First-principles data

At the DFT (r2SCAN) level, LaSnSi (Cmcm) shows an EFG V_zz (La) of -2.36 ×10²¹ V/m², a La-site field-gradient asymmetry parameter of 0.28, a La quadrupolar coupling constant C_Q (absolute value) of 11.8 MHz, a highest ν_NQR(La) of 2.50 MHz, an EFG V_zz (Sn) of -20.6 ×10²¹ V/m² and a Sn-site field-gradient asymmetry parameter of 0.51.